DFT results

formula	space group	theory	bulk modulus [GPa]
NiPd3	No. 164	DFT (r2SCAN)	180
LaGaSn2	No. 123	DFT (r2SCAN)	60